DFT results

| crystal | symmetry | theory | result |
|---|---|---|---|
| MgLu$_2$O$_4$ | Cmce | SevenNet-l3i5 (machine-learned potential) | cell volume V (28 atoms) 339.6 Å³ |
| GdMg$_2$ | Fd-3m | r2SCAN meta-GGA | volume of the conventional unit cell (24 atoms) 635.8 Å³ |
| cubic SrSnO$_3$ | Pm-3m | DFT (PBEsol) | unit cell volume 66.69 Å³; number of atoms in the cell 5 |
| TaTiW3 | I4mm | r2SCAN+rVV10 | cell volume V (10 atoms) 160.9 Å³; volume per atom 16.09 Å³ |
| LiInSe$_2$ | P3m1 | DFT (PBEsol) | unit cell volume 102.7 Å³; number of atoms in the cell 4 |
| ScReIr$_6$ | Fm-3m | r2SCAN meta-GGA | conventional cell volume (32 atoms) 465.3 Å³ |
| Cu$_3$TeS$_3$Cl | R3m | r2SCAN+rVV10 | unit cell volume (hexagonal axes) 471.8 Å³; number of atoms in the cell 24 |
| spinel CoCr$_2$O$_4$ | - | DFT (PBE) | conventional cell volume (56 atoms) 583.0 Å³ |
| CaPbSO6 | P312 | r2SCAN meta-GGA | cell volume V 111.4 Å³; number of atoms in the cell 9 |
| Mg$_2$GaBi$_2$ | P-3m1 | DFT (PBEsol) | unit cell volume 137.9 Å³; number of atoms in the cell 5 |
| BaSr2Mg3O6 | C2 | r2SCAN+rVV10 | unit-cell volume (24 atoms) 376.1 Å³ |
| Ga$_4$PAs$_2$N | Amm2 | r2SCAN meta-GGA | volume of the unit cell (16 atoms) 303.6 Å³; volume per atom 18.98 Å³ |
| BaV4O6 | P4/mmm | SevenNet-l3i5 (machine-learned potential) | unit cell volume 134.6 Å³; number of formula units Z 1 |
| Ca$_2$BN | Pnma | r2SCAN meta-GGA | volume of the conventional unit cell (16 atoms) 306.1 Å³ |
| CsI2 | C2/m | PET-OMAD-S (machine-learned potential) | cell volume V (12 atoms) 649.1 Å³ |
| MoC | F-43m | DFT (PBEsol) | volume of the conventional unit cell 100.4 Å³; number of formula units Z 4; volume per atom 12.54 Å³ |
| CrVMo2O6 | R3 | r2SCAN+U | volume of the unit cell (hexagonal axes) 329.1 Å³; number of formula units Z 3; volume per atom 10.97 Å³ |
| Ag$_7$Al | Fmmm | DFT (PBEsol) | volume of the conventional unit cell (Z = 4) 526.5 Å³ |
| WGaAl$_4$ | P6$_3$22 | r2SCAN meta-GGA | unit cell volume 182.4 Å³; number of atoms in the cell 12 |
| Cs2SnCd2Te4 | C2/m | PET-OMat-S (machine-learned potential) | unit cell volume 719.6 Å³; number of formula units Z 2 |
| ZnInNS | Pmn21 | r2SCAN+rVV10 | volume of the conventional unit cell 137.6 Å³; number of atoms in the cell 8; volume per atom 17.20 Å³ |
| Lu$_4$NO$_3$ | Pm-3m | SevenNet-0 (machine-learned potential) | unit cell volume (8 atoms) 101.9 Å³ |
| GaP | Pa-3 | PET-MAD-S 1.6 (machine-learned potential) | unit-cell volume 300.2 Å³; number of atoms in the cell 16 |
| Mg$_3$Pt$_2$Al | Fd-3m | r2SCAN meta-GGA | volume of the unit cell (Z = 16) 1647 Å³ |